Computed values

| Crystal | Symmetry | Theory | Result |
|---|---|---|---|
| Hf2S | P6_3/mmc, no. 194 | r2SCAN+rVV10 | G-modulus 83 GPa; Young's modulus (Y) 208 GPa |
| MgWNi14 | P4/mmm, no. 123 | r²SCAN | closest Ni–Ni contact distance 2.45 Å; nearest-neighbour bond length d(Mg–Ni) 2.50 Å; nearest-neighbour bond length d(W–Ni) 2.50 Å |